pseudobrookite-type magnesium dititanate | optB88-vdW | G (polycrystalline average) 73.4 GPa | E (polycrystalline average) 192 GPa | Poisson's ratio of a randomly oriented polycrystal 0.309 | C11 312 GPa | C12 150 GPa | C13 106 GPa; vs experiment: Young's modulus 250 GPa (298 K)
RaSr2Mn2Si4O14 (space group C2) | HSE06 | theoretical electronic band gap 3.52 eV
SrCa5O6 (space group C2/m, monoclinic), point defect N_{O}, 4i site, fractional coordinates 0.26, 0, 0.74, growth regime where this defect forms most readily | r2SCAN with HSE06 band edges (remark: further charges may be stable) | formation energy in the 0 charge state with the Fermi level at the valence band maximum 1.13 eV | formation energy in the -1 charge state with the Fermi level at the valence band maximum 3.69 eV
RhPt5Cu4 (space group P4/mmm, tetragonal) | PBEsol | compression modulus 238 GPa
Y2Pt6Sn (space group C2/m) | r2SCAN | C11 251 GPa | C12 116 GPa | C13 113 GPa | C22 258 GPa | C23 140 GPa | C33 220 GPa
BaY2WTe6 (space group P21/m, monoclinic) | r2SCAN | mass per unit volume 5.72 g/cc | energy above the convex hull of competing phases 66 meV atom⁻¹ | cohesive energy per atom 4.45 eV atom⁻¹ | total density of states (TDOS) at EF 0.12 per eV per atom
Cu2SiS3 (space group Imm2), (010) surface, 10.8 Å film | PBEsol | surface electron affinity 4.37 eV
In2S3 (space group R-3c) | MACE-MPA-0 (machine-learned potential) | lowest optical phonon frequency at Γ (imaginary shown as negative) 57.40 cm⁻¹
CuAu-I Ga0.5Al0.5As | r2SCAN | shear modulus of elasticity 46 GPa | modulus of elasticity in tension 115 GPa
Y3Te2S2 (space group C2/m) | PET-OMat-S (machine-learned potential) (remark: without LO-TO splitting) | highest Γ-point phonon frequency 266 cm⁻¹
Cs2FCl (space group R-3m, rhombohedral) | M06-2X | theoretical electronic band gap 8.06 eV
Sr2P2O7 (space group C2/m) | r2SCAN | energy spacing of the two uppermost valence bands 0.15 eV